Q: What does DFT (PBE) give for high-temperature hexagonal CsCuCl3 (P63/mmc)?
A: The magnetic moment is 1.0 μB per formula unit.

Q: What does DFT (r2SCAN) give for barium selenite (#11)?
A: The magnetic moment is 0.00 μB per formula unit.

Task: estimate the r2SCAN+D4 result for Ac4N3 (#166).
Answer: magnetic moment 0.00 μB per formula unit

Q: What does DFT (r2SCAN) give for sodium orthotantalate (#15)?
A: The magnetic moment is 0.00 μB per formula unit.